First-principles data

compound  symmetry  functional  μ$_{n}$ at 600 K from AMSET [cm²/(V s)]  maximum n-type power factor at 600 K (AMSET) [μW/(cm K²)]  Seebeck coefficient calculated with AMSET at 600 K and an electron concentration of 10¹⁹ cm⁻³ [μV K⁻¹]  peak n-type ZT at 600 K with an assumed lattice thermal conductivity  AMSET electron mobility along the second-best axis at 600 K [cm²/(V s)]  inverse electron lifetime due to polar phonons in the impurity-free crystal at 600 K [per ps]
CaBi2Se4  R-3m  AMSET without the carriers' screening of phonons (r2SCAN's bands fitted to HSE06's, with spin-orbit coupling)  62  2.4  -174  0.13  83  137.6